Computed values

Formula & Space group & System & Method & Result \\
\hline
TiV$_2$Mn intermetallic & Immm & neutral manganese vacancy, calculated in a cell of 36 atoms & HISS & D(E) averaged from about 0.4 eV below to about 0.4 eV above E$_F$ 0.716 states/eV per atom \\
nickel hydride Ni$_2$H & P-3m1 & neutral hydrogen vacancy, calculated in a cell of 27 atoms & PBEsol & D(E) averaged from about 0.4 eV below to about 0.4 eV above E$_F$ 1.426 states/eV per atom; spin polarization P close to the Fermi level -25.73 %; total spin moment per cell 3.881 μ_B; largest on-site spin moment 0.296 μ_B \\
BaCuAlSi2 & I-4m2 & Sn substituting for Si, 1 in 10 & optB88-vdW & D(E) averaged from about 0.4 eV below to about 0.4 eV above E$_F$ 0.268 states/eV per atom \\
yttrium chromium nitride Y$_2$CrN & C2/m & - & HSEsol & D(E) averaged from about 0.4 eV below to about 0.4 eV above E$_F$ 0.430 states/eV per atom; spin polarization P close to the Fermi level -2.72 %; largest on-site spin moment 4.322 μ_B \\